Calculated properties

glassy germanium-antimony-tellurium (40 at.% Ge, 23 at.% Sb and 37 at.% Te) by r2SCAN+rVV10 (remark: a learned potential made the glass) => vibrational entropy at 300 K 5.40 k_B per atom, zero-point energy 21.7 meV/atom
monoclinic Cu2InSe2S [Cc] by DFT (r2SCAN) => energy above hull 2 meV/atom, cohesive energy 3.51 eV/atom, states at Fermi level 0.49 per eV per atom, unenhanced Sommerfeld coefficient 6.90 mJ/(mol K²), density 5.47 g/cm³
KInH [R-3m] by r2SCAN+rVV10 => energy above hull 0.0 meV/atom, cohesive energy 2.24 eV/atom, states at Fermi level 0.013 per eV per atom, unenhanced Sommerfeld coefficient 0.09 mJ/(mol K²), density 3.32 g/cm³
Ca4O3F2 [C2/m] by DFT (r2SCAN) => isochoric heat capacity (50 K) 18.0 J/(mol K), isochoric heat capacity (100 K) 77.4 J/(mol K), isochoric heat capacity (200 K) 159.3 J/(mol K), isochoric heat capacity (298 K) 189.9 J/(mol K), isochoric heat capacity (600 K) 215.1 J/(mol K), isochoric heat capacity (1000 K) 221.4 J/(mol K)